Simulation summary

We ran r²SCAN on orthorhombic CsEr2Cu3S5 (#63) and found that its Cs 5p PDOS per atom integrated over occupied states is 6.0, its occupied Cs 5p band centre relative to the VBM is -8.49 eV, its Er 5d PDOS per atom integrated over occupied states is 2.0, its Cu 3d PDOS per atom integrated over occupied states is 9.7, its occupied Cu 3d band centre relative to the VBM is -1.92 eV and its S 3p PDOS per atom integrated over occupied states is 4.9.

When monoclinic Mn2Cr3O12 (#14) is calculated with r2SCAN+U, the mean atomic volume is 13.9 A^3/atom.

When orthorhombic Cd2HgZnSe3S (#25) ((001) plane strained biaxially by -1.2%) is calculated with HSE06, the lowest Γ-point phonon frequency excluding acoustic modes (imaginary reported as negative) is 27.10 cm^-1.

When tetragonal Ba2CuWO6 (#139) is calculated with GW (G₀W₀@r2SCAN), the QP weight at the VBM is 0.68 and the quasi-particle pole strength at the conduction band bottom is 0.65.

We ran r²SCAN on monoclinic YBiO3 (#12) and found that its energy separation between the two highest valence bands is 0.29 eV.

When KSi2O4(OH) (C2/m) is calculated with r²SCAN, the C46 is 9.0 GPa.

When SrAu5Si2 (Immm) is calculated with r²SCAN, the ε2 at 3 eV excluding the intraband (Drude) term is 9.3 and the ε2 at 5 eV excluding the intraband (Drude) term is 6.0.

We ran r2SCAN+rVV10 with HSE06 band edges on Co substituting for Mg in tetragonal MgZnTe2 (#115) (remark: further charges may be stable) and found that its zero-phonon transition energy for hole capture by the q = -1 defect is 1.84 eV, its Franck–Condon shift for hole capture at charge -1 is 0.18 eV, its average phonon energy for hole capture in charge state -1 is 21 meV, its lower limit of the Huang-Rhys parameter for hole capture at q = -1 is 8.9, its classical nonradiative hole-trapping barrier (defect charge -1 before capture) is 3.77 eV and its emission peak energy for radiative hole capture in charge state -1 is 1.66 eV.

We ran HSE06 on a S vacancy defect in monoclinic AgCdInS3 (#8) (Wyckoff position 2a (0.5, 0, 0.25)) (remark: further charges may be stable) and found that its trap level Et − Ev (+2/0) is 0.32 eV and its trap depth Ec − Et (+2/0) is 0.94 eV.

We ran HSE06 on MgZn4Se5 (I-4) and found that its theoretical bandgap is 2.65 eV.

We ran r2SCAN+rVV10 on Ba2CeS4 (Pbam) and found that its effective hole mass parallel to b is 2.3 m₀, its hole effective mass along [001] is 2.9 m₀ and its mh* along a is 4.8 m₀.

When an isolated sheet of monoclinic ZrS3 (zirconium trisulfide) (#11) (1-layer-thick film) is calculated with r2SCAN+D3(BJ)-ATM, the energy of cleavage is 0.29 J/m².